DFT results

At the DFT (PBEsol) level, TaTi2Si6 [C222] shows a cell volume of 251.5 Å³, a number of atoms in the cell of 18 and a volume per atom of 13.97 Å³.

At the DFT (r2SCAN) level, BaAg2ZrTe4 [Cmm2] shows a cell volume of 563.7 Å³ and a number of atoms in the cell of 16.

According to hybrid DFT (HSE06), ordered Cs0.5Li0.5O4Br0.5Cl0.5 [R3m] has a unit cell volume (hexagonal axes, 36 atoms) of 598.1 Å³.

At the r2SCAN+rVV10 level, Zn3In2Se6 [Cm] shows a unit cell volume of 555.3 Å³ and a number of formula units Z of 2.

According to DFT (PBE), rock-salt scandium(III) nitride has a unit-cell volume (Z = 4) of 91.50 Å³ and a volume per atom of 11.44 Å³.

According to PET-OMat-S (machine-learned potential), Mn2FeGe3 [Cmmm] has a cell volume V of 178.4 Å³ and a number of formula units Z of 2.

At the PET-OMat (a learned potential that was trained on PBE), at its own relaxed structure and not DFT's level, GaBr3 [P21/c] shows a volume of the unit cell (16 atoms) of 690.4 Å³.

At the r2SCAN+U level, VRuO2F6 [P1] shows a unit cell volume (20 atoms) of 274.4 Å³.

At the r2SCAN+rVV10 level, Hg2CdTe2Se [Imm2] shows a unit cell volume (12 atoms) of 391.2 Å³ and a volume per atom of 32.60 Å³.

According to DFT (PBEsol), Ga3In2P4Sb [R3m] has a cell volume (hexagonal axes) of 715.8 Å³ and a number of formula units Z of 3.

At the DFT (r2SCAN) level, InYSr3O6 [R-3c] shows a unit cell volume (hexagonal axes) of 1001 Å³ and a number of formula units Z of 6.

According to r2SCAN-L, ordered W0.8Mo0.2N [P-6m2] has a volume of the conventional unit cell of 103.4 Å³ and a number of atoms in the cell of 10.

At the r2SCAN+rVV10 level, lanthanum stannate [P21/c] shows a unit cell volume of 646.8 Å³ and a number of atoms in the cell of 44.

At the r2SCAN+SOC level, PdAg3Nb8 [C2/m] shows a cell volume V of 416.9 Å³, a number of formula units Z of 2 and a volume per atom of 17.37 Å³.

At the r2SCAN+rVV10 level, ZnSr2N2 [I4/mmm] shows a conventional cell volume of 187.6 Å³ and a number of formula units Z of 2.

According to PET-MAD-S 1.6 (machine-learned potential), CuCl [I41/amd] has a unit cell volume (16 atoms) of 333.1 Å³.